## C8H8Br2CoN2S2 [C2/c]
r2SCAN+rVV10 results
net spin moment: 0.0 μ_B/atom

## V7W2Mo2 (001) [C2/m], 11.4 Å slab
optPBE-vdW results
vacuum work function: 4.3 eV

## La2Mg2Ni15 [R-3m]
DFT-r2SCAN results
cell volume per atom: 13 Å³/atom

## Sc2NiAs [Amm2]
DFT-r2SCAN results
ħω_p: 3.02 eV
rms band velocity at the Fermi level: 3.75 ×10⁵ m/s
resistivity–mean free path product (ρλ): 21.3 ×10⁻¹⁶ Ω m²
lowest Drude plasma frequency: 2.07 eV
largest intraband plasma frequency: 4.12 eV
best-axis ρλ: 12.4 ×10⁻¹⁶ Ω m²

## YScF6 [Fm-3m]
DFT-r2SCAN results
calculated VBM–CBM gap: 7.6 eV

## Ni4Rh4Cu [I4/mmm]
DFT-r2SCAN results
DOS at the Fermi level: 1.00 per eV per atom

## Ba2PtZrO6 [Fm-3m], Nb-for-Zr substitution
r2SCAN with HSE06 band edges results
remark: further charges may be stable
zero-phonon energy for hole capture at a centre of charge 0: 2.40 eV
Franck–Condon shift for hole capture at charge 0: 0.96 eV
mean phonon energy ħω for hole capture at q = 0: 80 meV
lower-bound Huang-Rhys factor for capture of a hole by the defect with charge 0: 12.1
classical barrier for nonradiative hole capture in charge state 0: 0.54 eV
Eem (radiative h⁺ capture, initial charge 0): 1.44 eV

## AgTa4Te8 [R-3m]
r2SCAN+rVV10 results
N_4d(EF) of Ag in states/(eV·Ag atom): 0.027
N_5d(EF) of Ta in states/(eV·Ta atom): 1.31
N_5s(EF) of Te in states/(eV·Te atom): 0.008
N_5p(EF) of Te in states/(eV·Te atom): 0.21

## Li2PrNpO2Se2 [P4mm]
DFT-r2SCAN results
conduction-band density-of-states effective mass: 0.51 m0
effective conduction band density of states (300 K): 9.1e+18 per cm³
ΔE to next CB (same spin): 0.13 eV
effective hole mass: 22 m0
hole density-of-states effective mass: 20 m0
effective DOS Nv (T = 300 K): 2.2e+21 per cm³

## KCrSnSe4 [Pm]
r2SCAN+rVV10 results
conduction-band effective mass: 0.57 m0

## Sr2Au3Bi (121) [Pmmn]
DFT-r2SCAN results
vacuum work function: 3.6 eV

## MgPdAl [Imma]
DFT-r2SCAN results
shear modulus G: 62.1 GPa
Young's modulus: 157 GPa
Poisson ratio: 0.26
calculated density: 5.28 g/cm3
hydrostatic bulk modulus: 109 GPa
universal anisotropy index A^U: 0.30

## LiPtBi2 [P-3m1]
DFT-r2SCAN results
N_5d(EF) of Pt in states/(eV·Pt atom): 0.13
N_6s(EF) of Bi in states/(eV·Bi atom): 0.018
N_6p(EF) of Bi in states/(eV·Bi atom): 0.44

## YAgMo2O8 [P-3m1]
DFT-r2SCAN results
enthalpy of formation: -2.3 eV per atom

## NdMgSn [I4/mmm]
DFT-r2SCAN results
N_5d(EF) of Nd in states/(eV·Nd atom): 0.76
N_5s(EF) of Sn in states/(eV·Sn atom): 0.011
N_5p(EF) of Sn in states/(eV·Sn atom): 0.25

## Li2MnSn3O8 [R-3m]
r2SCAN+U shifted to the HSE06 gap results
calculated optical absorption onset relative to Eg: 2.43 eV
photon energy hν at the 10 per micron onset of direct absorption: 5.17 eV
α_dir(589 nm): 0.00 per μm
maximum theoretical PV efficiency for a 0.5-micrometer-thick absorber (direct absorption only): 2.1 %

## CaLa2RhO6 [P2_1/c]
DFT-r2SCAN results
avg. spin mag. moment per Rh (own + induced): 1 Bohr magnetons

## rock-salt LiCl [Fm-3m]
DFT-r2SCAN results
pressure coefficient of the band gap dE_g/dP: 180 meV/GPa
calculated ∂Eg/∂(ln V): -6.28 eV
calculated dE_g^dir/d ln V: -6.28 eV
hydrostatic bulk modulus: 34.8 GPa
experimental value: bulk modulus 29.8 GPa

## Sc2Rh5GeSi2 [P4/mbm]
DFT-r2SCAN results
ρ × λ (worst axis): 42.9 ×10⁻¹⁶ Ω m²

## AgInTe2 [P-4m2]
r2SCAN+rVV10 results
calculated density: 5.93 g/cm3
decomposition energy (negative if stable): 9 meV atom⁻¹
cohesion energy: 3.00 eV per atom
experimental value: AgInTe2 (I-42d): cohesive energy 2.68 eV per atom (heat of atomization); AgInTe2 (chalcopyrite, I-42d): density 6.12 g/cm³ (X-ray)

## NaC2O2 [P2_1/c]
r2SCAN shifted to the HSE06 gap results
photon energy hν at the 1 per micron onset of direct absorption: 4.47 eV
calculated optical absorption onset relative to Eg: 0.41 eV
photon energy hν at the 10 per micron onset of direct absorption: 4.59 eV
α_dir(589 nm): 0.00 per μm
maximum theoretical PV efficiency for a 0.5-micrometer-thick absorber (direct absorption only): 0.0 %

## Rh5Au [P4/mmm]
DFT-PBEsol results
lowest ω_opt(Γ) (< 0 if imaginary): 76.93 1/cm

## SrNiCuGa [R3m]
DFT-r2SCAN results
shear modulus G: 29.9 GPa
Young's modulus: 78.2 GPa
Poisson ratio: 0.31
calculated density: 5.80 g/cm3
hydrostatic bulk modulus: 64.0 GPa
universal anisotropy index A^U: 2.6

## Mg2CuAu5 [Pbam]
DFT-r2SCAN results
mean atoms-in-molecules (AIM) charge on Mg: 1.64 e
mean atoms-in-molecules (AIM) charge on Cu: 0.23 e
mean atoms-in-molecules (AIM) charge on Au: -0.70 e

## Cs2ZnGeCl6 [Fm-3m]
r2SCAN+rVV10 results
conduction-band density-of-states effective mass: 0.80 m0
effective conduction band density of states (300 K): 1.8e+19 per cm³
energy separation between the two lowest conduction bands: 2.48 eV
effective hole mass: 0.68 m0
hole density-of-states effective mass: 2.4 m0
effective DOS Nv (T = 300 K): 9.5e+19 per cm³

## Cr3Fe2Co2 [Cm]
DFT-r2SCAN results
net spin moment: 1.2 μ_B/atom

## C4H7NO5 [P2_12_12_1]
DFT-HSE06 results
calculated VBM–CBM gap: 6.2 eV

## PdAu2Zn2 [R-3m]
PBEsol + SOC results
plasma frequency: 6.6 eV
root mean square electron velocity on the Fermi surface: 1.10 ×10⁶ m/s
electronic density of states N(EF) for both spin directions: 0.21 per eV per atom
electron–phonon coupling constant λ: 0.28
transport EPC parameter: 0.32
energy below which phonons contribute 50% of the transport coupling constant λtr: 6.1 meV

## BaZn2(SeO3)2Cl2 [R-3m]
DFT-r2SCAN results
hydrostatic bulk modulus: 55.6 GPa

## chalcopyrite CuInTe2, Hf-for-In substitution, substitution level 1/8
DFT-PBEsol results
M_tot per cell: 0.921 Bohr magnetons
largest local magnetic moment (spin contribution): 0.319 Bohr magnetons

## Nb15Mo [Cmmm]
DFT-PBEsol results
cell volume per atom: 17 Å³/atom

## cubic KCl(100) on top of cubic Mg2Ge(110)
r2SCAN+rVV10 with HSE06 band edges results
barrier height for holes going from the film to the substrate: -5.34 eV
barrier height for electrons going from the substrate to the film: 0.834 eV